First-principles data

Compound & Symmetry & Functional & Result \\
\hline
Pd4Au5 & C2/m, no. 12 & DFT-LDA & unit cell volume (18 atoms) 279.1 Å³; volume per atom 15.51 Å³ \\
Y4Zn3Sn & R-3m & DFT (PBEsol) & unit cell volume (hexagonal axes, 24 atoms) 547.3 Å³ \\
indium orthoniobate & F-43m, no. 216 & DFT (PBEsol) & unit cell volume (24 atoms) 703.8 Å³; volume per atom 29.32 Å³ \\
NbMoSe3Te & P3m1, no. 156 & rVV10 & unit cell volume 139.8 Å³; number of atoms in the cell 6 \\
Rh3Sb & P63/mmc & r2SCAN+D3(BJ)+SOC & unit cell volume 119.4 Å³; number of formula units Z 2 \\
HfGeSi2N4O2 & P1 & SevenNet-l3i5+D3(BJ) (machine-learned potential) & unit cell volume 135.1 Å³; number of formula units Z 1 \\
Y3Sb2Te & P-3m1 & PET-OMat-S (machine-learned potential) & unit cell volume 178.8 Å³; number of atoms in the cell 6 \\
Pt2RhAl3 & P4/mmm, no. 123 & r2SCAN meta-GGA & unit cell volume 84.09 Å³; number of atoms in the cell 6 \\
FeCoPdNi & Pmmm & MACE-MPA-0 (machine-learned potential) & unit cell volume 50.11 Å³; number of atoms in the cell 4 \\
Al2O3 & Pbcn & PET-MAD-S 1.6 (machine-learned potential) & unit cell volume 166.6 Å³; number of formula units Z 4 \\
Pb4SnSe5 & I4/mmm, no. 139 & DFT-LDA & unit cell volume 556.4 Å³; number of formula units Z 2 \\
ZnCd2HgS4 & P-42m & DFT-LDA & unit cell volume 182.9 Å³; number of atoms in the cell 8 \\